Calculated properties

rVV10 gives Pb2SSe (R3m) a mass per unit volume of 7.378 g/cm^3, an average nearest-neighbor distance of 2.947 Å, a cell length a of 4.233 Å, a length of lattice vector c of 22.87 Å and an average distance from the Pb site to its 3 nearest neighbors of 2.947 Å.
r2SCAN predicts that ZrTiTa₂Co₂ (Cmmm) (superlattice with a 1 + 1 repeat) has a mass per unit volume of 10.89 g/cm^3, an average nearest-neighbor distance of 2.570 Å, a cell length a of 5.100 Å, a lattice constant b of 8.606 Å, a length of lattice vector c of 8.598 Å and a mean separation ⟨d⟩ between zirconium and its 15 closest neighbors of 3.036 Å.
r2SCAN gives PaCuC (P42/mmc) (no spin) a mass per unit volume of 10.93 g/cm^3, a cohesive energy E_c of 6.03 eV/atom and an electronic density of states at the Fermi level N(E_F) of 1.075 per eV per atom.
r2SCAN predicts that Ca₂Ni₃CuGe₂ (P3m1) has a mass per unit volume of 5.460 g/cm^3, an average nearest-neighbor distance of 2.484 Å, a cell length a of 4.072 Å, a length of lattice vector c of 9.851 Å and a mean separation ⟨d⟩ between germanium and its 6 closest neighbors of 2.388 Å.
r2SCAN predicts that VFeCo₄Ga₂ (P4/mmm) has a mass per unit volume of 8.56 g/cm^3, a decomposition energy (negative if stable) of 5 meV atom⁻¹, a cohesive energy E_c of 4.52 eV/atom and an electronic density of states at the Fermi level N(E_F) of 0.38 per eV per atom.
r2SCAN predicts that Ca₄N₂BrF (R-3m) has a mass per unit volume of 3.36 g/cm^3, a decomposition energy (negative if stable) of 12 meV atom⁻¹ and a cohesive energy E_c of 4.46 eV/atom.
r2SCAN+U predicts that Cu₂Ti₃V(PO₄)₆ (P1) has a mass per unit volume of 3.33 g/cm^3.
r2SCAN predicts that RuI₃ (P-62m) has a mass per unit volume of 5.55 g/cm^3 and a cohesive energy E_c of 2.67 eV/atom. When RuI3 (hexagonal, P63/mcm) is measured, the density is 6 g/cm³ (298 K).
r2SCAN predicts that Mg₄Cu (I4/m) has a mass per unit volume of 2.75 g/cm^3, a decomposition energy (negative if stable) of 44 meV atom⁻¹, a cohesive energy E_c of 2.16 eV/atom and an electronic density of states at the Fermi level N(E_F) of 0.30 per eV per atom.
r2SCAN+rVV10 gives In-Sn-Ga-O glass (cation ratio In:Sn:Ga = 54:32:14) (remark: a learned potential made the glass) a dens. of 6.63 g/cm^3.
r2SCAN gives Ca₄Sc₃N₅ (R-3m) a mass per unit volume of 3.04 g/cm^3, a decomposition energy (negative if stable) of 87 meV atom⁻¹, a cohesive energy E_c of 5.15 eV/atom and an electronic density of states at the Fermi level N(E_F) of 0.11 per eV per atom.
r2SCAN gives GdFeSi (P4/nmm) a mass per unit volume of 7.23 g/cm^3, a decomposition energy (negative if stable) of 44 meV atom⁻¹, a cohesive energy E_c of 4.97 eV/atom and an electronic density of states at the Fermi level N(E_F) of 0.49 per eV per atom.
r2SCAN gives Cs₂TiSnW₂O₈(AsO₄)₂ (P1) a mass per unit volume of 4.50 g/cm^3, a decomposition energy (negative if stable) of 41 meV atom⁻¹ and a cohesive energy E_c of 5.30 eV/atom.
r2SCAN predicts that Sr₂YBiSe₅ (C2/m) has a mass per unit volume of 5.09 g/cm^3, a decomposition energy (negative if stable) of 15 meV atom⁻¹ and a cohesive energy E_c of 4.30 eV/atom.
r2SCAN gives Ca₂(CN₂)Cl₂ (C2/m) a mass per unit volume of 2.48 g/cm^3, a decomposition energy (negative if stable) of -21 meV atom⁻¹ and a cohesive energy E_c of 5.20 eV/atom.
r2SCAN predicts that Fe₅Te₄ (I4/m) has a mass per unit volume of 7.23 g/cm^3, a cohesive energy E_c of 3.67 eV/atom and an electronic density of states at the Fermi level N(E_F) of 0.375 per eV per atom.